Calculated properties

r2SCAN+rVV10 predicts that YNb2Si2C [P4/mmm] has a net magnetization of 0.0 μ_B/atom.

hybrid DFT (HSE06) predicts that GaAlTeO<sub>6</sub> [P4<sub>2</sub>nm] has a net magnetization of 0.0 μ_B/atom.

DFT (PBE) predicts that YCl<sub>2</sub> [I4/mmm] has a net magnetization of 0.0 μ_B/atom.

r2SCAN+rVV10 gives Hf<sub>2</sub>InB<sub>2</sub> [P-6m2] a net magnetization of 0.0 μ_B/atom.

DFT (r2SCAN) predicts that TiMnAs2 [P-3m1] has a net magnetization of 1.1 μ_B/atom.

DFT (r2SCAN) gives LiBeH<sub>3</sub> [C222<sub>1</sub>] a net magnetization of 0.0 μ_B/atom.

DFT (PBE) gives Sc<sub>2</sub>HfPt<sub>5</sub> [P4/mmm] a net magnetization of 0.0 μ_B/atom.

DFT (PBE) gives VCr<sub>4</sub> [I4/mmm] a net magnetization of 0.0 μ_B/atom.